Computed values

YCd2Al2 (I4/mmm) by r2SCAN+SOC => unit cell volume 215.3 Å³, number of atoms in the cell 10
Li$_{2}$MoO$_{6}$Te (P2$_{1}$/c) by RPBE => conventional cell volume (Z = 4) 542.0 Å³
ZnMgLi$_{2}$P$_{2}$ (R3m) by HSE06 => cell volume V (hexagonal axes) 302.0 Å³, number of formula units Z 3
Ga$_{3}$In$_{4}$Sb$_{3}$As$_{4}$ (R3m) by PET-OMat-S (machine-learned potential) => volume of the conventional unit cell (hexagonal axes, Z = 3) 1258 Å³, volume per atom 29.95 Å³
Au3AgIn3Sb2 (I-4m2) by PBEsol => volume of the unit cell (18 atoms) 422.9 Å³, volume per atom 23.50 Å³
Ba2ZnBiAs (P21/m) by r2SCAN+rVV10 => unit cell volume 355.3 Å³, number of formula units Z 2
AlB2-type MoB$_{2}$ by optB88-vdW => unit cell volume (3 atoms) 26.82 Å³
Ti$_{2}$C$_{3}$N$_{6}$ (P6$_{3}$22) by r2SCAN => unit-cell volume (Z = 2) 260.5 Å³, volume per atom 11.84 Å³
LiMg3B8C8 (P2) by r2SCAN => volume of the conventional unit cell (20 atoms) 188.4 Å³, volume per atom 9.420 Å³
Sb2GaP2As (P3m1) by PET-MAD-S 1.6 (machine-learned potential) => unit-cell volume 181.6 Å³, number of formula units Z 1
VNaN$_{2}$ (I-42d) by r2SCAN => volume of the conventional unit cell (16 atoms) 215.0 Å³
ZrPbSr$_{2}$O$_{6}$ (Fm-3m) by MACE-MPA-0 (machine-learned potential) => volume of the unit cell 607.9 Å³, number of formula units Z 4
SnGe$_{4}$Si$_{2}$ (P-1) by r2SCAN => volume of the unit cell (28 atoms) 656.9 Å³
Ga$_{2}$Cu$_{2}$CaLa (P-3m1) by r2SCAN => conventional cell volume (Z = 1) 129.2 Å³, volume per atom 21.53 Å³
Mo$_{2}$WNaKO$_{10}$ (P2$_{1}$2$_{1}$2$_{1}$) by r2SCAN+U+rVV10 => unit-cell volume (Z = 4) 833.4 Å³
Mo4GaSi7 (Pm) by r2SCAN => cell volume (Z = 1) 171.4 Å³
ZnYCsSe$_{3}$ (Cmcm) by r2SCAN+D4 => unit-cell volume 721.0 Å³, number of formula units Z 4, volume per atom 30.04 Å³
Sn2S3 (C2/m) by r2SCAN+rVV10 => unit-cell volume 230.9 Å³, number of formula units Z 2
AlIn$_{3}$N$_{4}$ (R-3m) by PBEsol => cell volume (hexagonal axes) 274.8 Å³, number of formula units Z 3
CrMo$_{3}$ZrHf (R3m) by PBEsol => unit cell volume (hexagonal axes) 303.7 Å³, number of atoms in the cell 18
AlGa$_{3}$P$_{4}$ (P-4m2) by r2SCAN+D3(BJ) => volume of the unit cell 160.5 Å³, number of formula units Z 1, volume per atom 20.06 Å³
SrSb$_{2}$SnO$_{6}$ (R3) by r2SCAN (remark: doubtful) => unit cell volume (hexagonal axes) 543.8 Å³, number of formula units Z 3, volume per atom 18.13 Å³
In$_{3}$GaN$_{4}$ (Pm) by PBE => unit-cell volume 119.5 Å³, number of formula units Z 1
LaBiNi2O6 (Pc) by r2SCAN+U => cell volume 239.6 Å³, number of formula units Z 2
AlInS$_{3}$ (P6$_{3}$/mmc) by PET-OMat-S (machine-learned potential) => unit cell volume (10 atoms) 210.9 Å³
SnMgTl$_{2}$Se$_{4}$ (I-42m) by r2SCAN+rVV10 => conventional cell volume (Z = 2) 440.3 Å³, volume per atom 27.52 Å³
YSc$_{4}$N$_{5}$ (R-3m) by PBEsol => conventional cell volume (hexagonal axes) 352.7 Å³, number of atoms in the cell 30
Zr3NiIr2Zn2Al (Amm2) by r2SCAN => unit cell volume (Z = 2) 298.6 Å³, volume per atom 16.59 Å³
Fe$_{4}$ZnCuO$_{8}$ (Cm) by r2SCAN+U => unit cell volume 298.2 Å³, number of atoms in the cell 28
In2O (Pa-3) by r2SCAN => unit cell volume (Z = 4) 328.0 Å³, volume per atom 27.33 Å³
PdAuAl4 (P4/mmm) by r2SCAN => cell volume V (6 atoms) 105.9 Å³
AuTi$_{4}$SiN$_{2}$ (P-6m2) by LDA => cell volume V (8 atoms) 97.96 Å³